First-principles data

At the r²SCAN level, hexagonal PtSc6As2 [P-62m, #189] shows an elastic constant C11 of 154 GPa, an elastic constant C12 of 57.8 GPa, an elastic constant C13 of 68.9 GPa, an elastic constant C33 of 122 GPa and an elastic constant C44 of 60.8 GPa.
At the r²SCAN level, hexagonal Ir3V [P6_3/mmc, #194] shows an elastic constant C11 of 651 GPa, an elastic constant C12 of 201 GPa, an elastic constant C13 of 188 GPa, an elastic constant C33 of 695 GPa and an elastic constant C44 of 167 GPa.
According to r²SCAN, tetragonal Ga2ZnAuSr [I-4m2, #119] has an elastic constant C11 of 113 GPa, an elastic constant C12 of 29.5 GPa, an elastic constant C13 of 55.8 GPa, an elastic constant C33 of 102 GPa, an elastic constant C44 of 24.2 GPa and an elastic constant C66 of 20.7 GPa.
According to r²SCAN+U+rVV10, V2O3(OH)2 [C2/m] has an elastic constant C11 of 194 GPa, an elastic constant C12 of 105 GPa, an elastic constant C13 of 57.4 GPa, an elastic constant C22 of 261 GPa, an elastic constant C23 of 23.1 GPa and an elastic constant C33 of 147 GPa.
At the r²SCAN+rVV10 level, monoclinic LaK2P2S7 [P2_1/c, #14] shows an elastic constant C46 of 1.3 GPa.
According to r²SCAN, cubic Mg2Nd [Fd-3m, #227] has an elastic constant C11 of 59.3 GPa, an elastic constant C12 of 31.1 GPa and an elastic constant C44 of 27.5 GPa.
At the r²SCAN level, La3AgAl [C2/m] shows an elastic constant C11 of 74.5 GPa, an elastic constant C12 of 26.5 GPa, an elastic constant C13 of 19.6 GPa, an elastic constant C22 of 53.8 GPa, an elastic constant C23 of 31.7 GPa and an elastic constant C33 of 64.6 GPa.
According to r²SCAN, cubic Ti2AuS4 [Fd-3m, #227] has an elastic constant C11 of 124 GPa, an elastic constant C12 of 84.5 GPa and an elastic constant C44 of 34.1 GPa.
According to r²SCAN, Nb2MoB6 [P6/mmm] has an elastic constant C11 of 615 GPa, an elastic constant C12 of 112 GPa, an elastic constant C13 of 212 GPa and an elastic constant C44 of 206 GPa.
According to r²SCAN, hexagonal Ir6CaSi4 [P-6m2, #187] has an elastic constant C11 of 399 GPa, an elastic constant C12 of 168 GPa, an elastic constant C13 of 180 GPa, an elastic constant C33 of 370 GPa and an elastic constant C44 of 115 GPa.
According to r²SCAN, orthorhombic SrBaSiO4 [P2_12_12_1, #19] has an elastic constant C11 of 145 GPa, an elastic constant C12 of 47.1 GPa, an elastic constant C13 of 51.5 GPa, an elastic constant C22 of 190 GPa, an elastic constant C23 of 49.8 GPa and an elastic constant C33 of 159 GPa.
At the r²SCAN+rVV10 level, rhombohedral RhSr2P [R3m, #160] shows an elastic constant C11 of 81.0 GPa, an elastic constant C12 of 40.1 GPa, an elastic constant C13 of 8.1 GPa, an elastic constant C33 of 46.2 GPa, an elastic constant C44 of 3.6 GPa and an elastic constant C14 of 1.6 GPa.
According to r²SCAN, tetragonal GaIr2SrGe [P4/nmm, #129] has an elastic constant C11 of 206 GPa, an elastic constant C12 of 89.6 GPa, an elastic constant C13 of 108 GPa, an elastic constant C33 of 194 GPa, an elastic constant C44 of 55.1 GPa and an elastic constant C66 of 62.8 GPa.
At the r²SCAN+rVV10 level, triclinic tin(II) sulfate [P-1, #2] shows an elastic constant C45 of -1.4 GPa, an elastic constant C46 of 1.9 GPa and an elastic constant C56 of -2.8 GPa.
According to r²SCAN+U+rVV10, C4H14N2O10Te2V2 [P-1] has an elastic constant C11 of 65.1 GPa, an elastic constant C12 of 21.0 GPa, an elastic constant C13 of 15.8 GPa, an elastic constant C22 of 47.5 GPa, an elastic constant C23 of 26.3 GPa and an elastic constant C33 of 33.7 GPa.
According to r²SCAN, monoclinic Zn2PtBa2 [C2/m, #12] has an elastic constant C46 of 1.9 GPa.